* Ir(001)/C(001) (diamond structure) interface: r2SCAN+rVV10 with HSE06 band edges n-type Schottky barrier 4.44 eV
* Pnma TiSi(110) on I222 Ag2BaSnSe4(001): r2SCAN+rVV10 with HSE06 band edges (remark: this method failed a lab check: a barrier's change between two metals on one substrate) n-type Schottky barrier 0.87 eV, p-type Schottky barrier 0.00 eV
* Pd(001)/ZrO₂(111) (baddeleyite structure) interface: r2SCAN+rVV10 with HSE06 band edges n-type Schottky barrier 1.95 eV
* Fm-3m VN(100) on P63/mmc BN(0001): r2SCAN+rVV10 with HSE06 band edges (remark: this method failed a lab check: a barrier's change between two metals on one substrate) n-type Schottky barrier 2.20 eV, p-type Schottky barrier 3.32 eV
* MnPt(001)/ZnSiAs₂(100): r2SCAN+rVV10 with HSE06 band edges (remark: this method failed a lab check: a barrier's change between two metals on one substrate) n-type Schottky barrier 1.46 eV, p-type Schottky barrier 0.23 eV
* BaSi/Si(110) metal-semiconductor junction: r2SCAN with HSE06 band edges (remark: this method failed its lab check) n-type Schottky barrier 0.47 eV, p-type Schottky barrier 0.65 eV
* TaS2 on SiGe(110): r2SCAN with HSE06 band edges (remark: this method failed its lab check) n-type Schottky barrier 0.28 eV, p-type Schottky barrier 0.75 eV
* Pt₅Ga₃/AlN(000-1) metal-semiconductor junction: r2SCAN with HSE06 band edges (remark: this method failed its lab check) n-type Schottky barrier 3.20 eV, p-type Schottky barrier 2.40 eV
* Mo₃Os/ZnO(10-10) metal-semiconductor junction: r2SCAN with HSE06 band edges (remark: this method failed its lab check) n-type Schottky barrier -0.08 eV, p-type Schottky barrier 2.58 eV
* NiAl on O-terminated diamond(110): r2SCAN with HSE06 band edges (remark: this method failed its lab check) n-type Schottky barrier 3.70 eV, p-type Schottky barrier 1.60 eV
* HfC/AlP(110) metal-semiconductor junction: r2SCAN with HSE06 band edges (remark: this method failed a lab check: a barrier's change between two contacts on one III–V crystal; this method failed a lab check: a barrier's change between two nitrides or other such compounds on Si or Ge) n-type Schottky barrier 0.51 eV, p-type Schottky barrier 1.75 eV
* Ru(0001)/1L PtSe₂ contact: r2SCAN+rVV10 with HSE06 band edges (remark: this method failed a lab check: a barrier's change between two contacts, against spectra) n-type Schottky barrier 1.135 eV, p-type Schottky barrier 0.606 eV
* CaSi on SiGe(110): r2SCAN with HSE06 band edges n-type Schottky barrier 0.766 eV, p-type Schottky barrier 0.268 eV
* Sc₃In/InAlAs₂(001) metal-semiconductor junction: r2SCAN with HSE06 band edges (remark: this method failed its lab check) n-type Schottky barrier 0.10 eV, p-type Schottky barrier 1.26 eV
* Mo(110)/MgF₂(100), lattice match 2: r2SCAN+rVV10 with HSE06 band edges (remark: this method failed a lab check: a barrier's change between two metals on one substrate) n-type Schottky barrier 2.71 eV, p-type Schottky barrier 6.92 eV
* Ni(001)/Zr-ended SrZrO₃(010) (orthorhombic perovskite structure) interface: r2SCAN+rVV10 with HSE06 band edges n-type Schottky barrier 2.00 eV
* NbSb₂(20-1)/MoSe₂(0001): r2SCAN+rVV10 with HSE06 band edges (remark: this method failed a lab check: a barrier's change between two metals on one substrate) n-type Schottky barrier 0.87 eV, p-type Schottky barrier 0.53 eV
* Cr₃Si/Si(111) metal-semiconductor junction, with segregated Se: r2SCAN with HSE06 band edges (remark: this method failed its lab check) n-type Schottky barrier 0.65 eV, p-type Schottky barrier 0.47 eV
* ScPd/Si(110) metal-semiconductor junction: r2SCAN with HSE06 band edges (remark: this method failed its lab check) n-type Schottky barrier 0.41 eV, p-type Schottky barrier 0.71 eV
* P63/mmc Co(0001) on P42/nmc ZrO2(101): r2SCAN+rVV10 with HSE06 band edges (remark: this method failed a lab check: a barrier's change between two metals on one substrate) n-type Schottky barrier 2.06 eV, p-type Schottky barrier 3.63 eV
* Fm-3m Th(100) on Pnnm In4Se3(100): r2SCAN+rVV10 with HSE06 band edges (remark: this method failed a lab check: a barrier's change between two metals on one substrate) n-type Schottky barrier -0.19 eV, p-type Schottky barrier 0.81 eV
* Au(111)/Ga₂O₃(010) (β-gallia structure) interface: r2SCAN+rVV10 with HSE06 band edges n-type Schottky barrier 1.78 eV; vs lab value: Au on Ga2O3: Schottky barrier for electrons = 1.38 eV (film, XPS)
* P4/mmm MnPd(001) on I4/mmm Ba2SnO4(001): r2SCAN+rVV10 with HSE06 band edges (remark: this method failed a lab check: a barrier's change between two metals on one substrate) n-type Schottky barrier 2.89 eV, p-type Schottky barrier 1.53 eV
* R-3m Pt3Te4(0001) on P41212 TeO2(110): r2SCAN+rVV10 with HSE06 band edges (remark: this method failed a lab check: a barrier's change between two metals on one substrate) n-type Schottky barrier 2.77 eV, p-type Schottky barrier 1.35 eV